DFT results

r²SCAN gives SrGa2O4 (P21/c) a volume of the conventional unit cell (Z = 8) of 803.6 Å³ and a volume per atom of 14.35 Å³.

rev-vdW-DF2 gives GeSn2Se2Te (P3m1, no. 156) a volume of the conventional unit cell (6 atoms) of 173.3 Å³.

MACE-MPA-0 (machine-learned potential) gives Li2CdSiO4 (Pmn2_1, no. 31) a volume of the conventional unit cell of 186.0 Å³, a number of atoms in the cell of 16 and a volume per atom of 11.62 Å³.

r²SCAN+D4 predicts that Mg2Cd2STe3 (Cm, no. 8) has a volume of the conventional unit cell (16 atoms) of 498.8 Å³.

EAM (force field) gives NiCuAl2 (I-4m2) (remark: doubtful: it relaxed to a cell whose proportions differ from the given one's by over 8%) a volume of the conventional unit cell (8 atoms) of 114.7 Å³ and a volume per atom of 14.34 Å³.

r²SCAN predicts that tantalum oxynitride (Pca2_1, no. 29) has a volume of the conventional unit cell (12 atoms) of 124.8 Å³.

MACE-MPA-0 (machine-learned potential) predicts that spinel cadmium chromite has a volume of the conventional unit cell of 669.0 Å³, a number of formula units Z of 8 and a volume per atom of 11.95 Å³.

PET-OMat-S+D3(BJ) (machine-learned potential) predicts that lithium hydroxide (P4/nmm, no. 129) has a volume of the conventional unit cell of 50.35 Å³ and a number of atoms in the cell of 6.

AM05 gives MgPd2Ag (Fm-3m) a volume of the conventional unit cell of 248.3 Å³ and a number of atoms in the cell of 16.

r²SCAN gives Y4BSeS2 (Cmmm, no. 65) a volume of the conventional unit cell of 345.7 Å³ and a number of formula units Z of 2.

PET-MAD-S 1.6 (machine-learned potential) predicts that B1 lead telluride has a volume of the conventional unit cell of 281.0 Å³ and a number of atoms in the cell of 8.

r²SCAN predicts that Ba6RuAu (R-3, no. 148) has a volume of the conventional unit cell (hexagonal axes, Z = 3) of 1191 Å³.

LAK gives zirconium monoarsenide (R3m, no. 160) a volume of the conventional unit cell (hexagonal axes) of 253.3 Å³ and a number of atoms in the cell of 12.

GGA-PBEsol gives AgZn (R-3m, no. 166) a volume of the conventional unit cell (hexagonal axes, Z = 3) of 91.91 Å³ and a volume per atom of 15.32 Å³.

GGA-PBEsol gives LiBa3Mg (Pmc2_1, no. 26) a volume of the conventional unit cell of 452.9 Å³, a number of atoms in the cell of 10 and a volume per atom of 45.29 Å³.

r²SCAN+rVV10 gives breyite (calcium metasilicate) (P-1, no. 2) a volume of the conventional unit cell of 370.2 Å³, a number of formula units Z of 6 and a volume per atom of 12.34 Å³.